## Cs₂Au₂Hg (C2/c)
r2SCAN shifted to the HSE06 gap results
calculated onset above band gap: 0.59 eV
onset of direct absorption at 10 per μm: 1.03 eV
direct absorption at 589 nm: 46 per μm
efficiency of an ideal solar cell 0.5 μm thick by direct absorption: 0.3 %

## Mg₂NiO₃ (Immm)
r2SCAN+U results
bulk over shear modulus: 1.43
longitudinal sound speed: 8.64 km/s
transverse sound speed: 5.20 km/s
mean sound speed: 5.75 km/s
Debye temperature: 816 K
minimum lattice thermal conductivity: 2.4 W/(m K)

## α-cristobalite GeO2 (P41212), at 600 K
DFT (r2SCAN) results
lattice thermal conductivity within one 100 nm grain (a): 2.1 W/(m K)
lattice thermal conductivity within one 100 nm grain (b): 2.1 W/(m K)
lattice thermal conductivity within one 100 nm grain (c): 3.2 W/(m K)

## Ta₄GaC₃ (P6₃/mmc)
DFT (r2SCAN) results
unscreened plasma energy of free electrons: 4.01 eV
least unscreened plasma energy over polarisations: 3.51 eV
lowest plasmon: 22.52 eV
sunlight absorbed by an opaque piece: 44 %
daylight through a 10 nm film: 13 %
width of hyperbolic range: 0.00 eV

## Li₅AgS₄ (C2/m)
DFT-PBEsol results
volume: 18.7 Å³ per atom

## Ba(ClO3)2 (Fdd2)
DFT (r2SCAN) results
mean Bader basin volume (Ba): 24.2 Å³
mean Bader basin volume (Cl): 13.0 Å³
mean Bader basin volume (O): 16.7 Å³

## InP(110) covered by CuGaSe₂(101)
r2SCAN+rVV10 results
work of separation: 0.885 J/m²
shortest distance across: 2.16 Å
interface dipole: 0.0848 eV

## monoclinic Ni₃(AsO₄)₂
r2SCAN+U results
nearest neighbours (As–O): 1.68 Å
nearest neighbours (Ni–O): 1.99 Å

## K₆NiBr₈ (Fm-3m)
r2SCAN+U+rVV10 results
magnetisation: 0.044 T

## Sr₂Ca₂Mn₃FeO₁₂ (Pm)
hybrid DFT (HSE06) results
sizes of the largest moments within atomic spheres (Fe): 3.46 μB
sizes of the largest moments within atomic spheres (Mn): 2.68 μB

## BaSr₂Zn₃O₆ (C2)
hybrid DFT (HSE06) results
formation energy: -2.13 eV per atom

## Zr₃RhCu₂ (Cmmm)
DFT (r2SCAN) results
field gradient Vzz (Rh): -3.09 ×10²¹ V/m²
field gradient's asymmetry (Rh): 0.79
field gradient Vzz (Cu): -0.62 ×10²¹ V/m²
field gradient's asymmetry (Cu): 0.03
quadrupole coupling size (Cu): 3.30 MHz
highest NQR line (Cu): 1.65 MHz